Computed values

- LiVO(CO3) [P21/c]: r²SCAN+U formation energy from the elements -2.10 eV per atom
- Ti$_{4}$SiC$_{3}$ MAX phase: r2SCAN formation energy from the elements -0.94 eV per atom
- BiSbTeSe$_{2}$ [R3m, rhombohedral]: r²SCAN+rVV10 formation energy from the elements -0.32 eV per atom
- AgNb$_{3}$O$_{8}$ [C2/c, monoclinic]: TM (remark: doubtful: it includes the strain energy of another functional's geometry) formation energy from the elements -2.39 eV per atom
- Co$_{12}$Ni$_{17}$ [I-43m, cubic]: r2SCAN formation energy from the elements 0.06 eV per atom
- La$_{5}$Zn$_{2}$Sn [I4/mcm, tetragonal]: LDA (remark: doubtful: it includes the strain energy of another functional's geometry) formation energy from the elements -0.34 eV per atom
- Na$_{2}$Li$_{2}$NiTeO$_{6}$ [C2, monoclinic]: r²SCAN+U formation energy from the elements -1.77 eV per atom
- ordered NaMgP$_{0.5}$As$_{0.5}$ [P4mm, tetragonal]: r2SCAN formation energy from the elements -0.78 eV per atom
- RbInSbTe [P-1, triclinic]: r²SCAN+rVV10 formation energy from the elements -0.64 eV per atom
- LiTiP$_{2}$O$_{7}$ [P2$_{1}$, monoclinic]: r²SCAN+U formation energy from the elements -2.75 eV per atom
- In$_{4}$AlN$_{2}$Sb$_{3}$ [R3m, rhombohedral]: PBEsol formation energy from the elements 0.18 eV per atom
- Cs2ZnSn3Se8 [P212121]: r²SCAN0 formation energy from the elements -0.87 eV per atom
- Hg2Zn4S3Se3 [P3m1]: PBEsol formation energy from the elements -0.53 eV per atom
- ordered Hg$_{0.4}$Cd$_{0.6}$Se [R3m, rhombohedral]: HSE06 (remark: doubtful: it includes the strain energy of another functional's geometry) formation energy from the elements -0.57 eV per atom
- ScV$_{2}$B$_{6}$ [P6/mmm, hexagonal], P6/mmm configuration, 42% heteroatomic pairs: LAK (remark: doubtful: it includes the strain energy of another functional's geometry) formation energy from the elements -0.81 eV per atom
- Eu(OH)2·H2O [P21/m]: r2SCAN formation energy from the elements -1.59 eV per atom
- MoFe$_{6}$Al$_{5}$ [Immm, orthorhombic]: r2SCAN formation energy from the elements -0.14 eV per atom
- Fe$_{2}$Al [P-3m1, trigonal]: PBEsol formation energy from the elements -0.23 eV per atom
- Sr$_{2}$MnSi$_{2}$O$_{7}$ melilite: r²SCAN+U formation energy from the elements -3.14 eV per atom
- Ta3WS8 [Imm2]: r²SCAN+rVV10 formation energy from the elements -1.13 eV per atom
- VMn$_{3}$P$_{4}$ [Pm, monoclinic]: r2SCAN formation energy from the elements -0.64 eV per atom
- CdZnOS [P4/nmm, tetragonal]: r2SCAN formation energy from the elements -0.96 eV per atom
- ZrIr4Zn [P4/mmm]: r2SCAN formation energy from the elements -0.57 eV per atom
- SrMg$_{2}$Au$_{4}$Zn [R-3m, rhombohedral]: r2SCAN formation energy from the elements -0.56 eV per atom
- WGeSi$_{2}$O$_{8}$ [P3, trigonal]: LDA (remark: doubtful: it includes the strain energy of another functional's geometry) formation energy from the elements -2.18 eV per atom
- Li$_{2}$CrOsO$_{6}$ [P2$_{1}$/c, monoclinic]: r2SCAN formation energy from the elements -1.78 eV per atom
- ordered NaMg$_{0.5}$Cd$_{1.5}$AlTe$_{4}$ [P-4, tetragonal]: HSE06 formation energy from the elements -0.75 eV per atom
- LaCuSbO [P4/nmm, tetragonal]: r2SCAN formation energy from the elements -1.84 eV per atom
- Rh3Hg2Sb [P-3m1]: r2SCAN formation energy from the elements -0.07 eV per atom
- Ba$_{2}$PdAl$_{3}$ [P6$_{3}$/mmc, hexagonal]: r2SCAN formation energy from the elements -0.41 eV per atom
- LaRhCuGa$_{2}$ [P4/nmm, tetragonal]: r2SCAN formation energy from the elements -0.65 eV per atom
- Y2Pt5Cu5 [Pmmm]: r2SCAN formation energy from the elements -0.63 eV per atom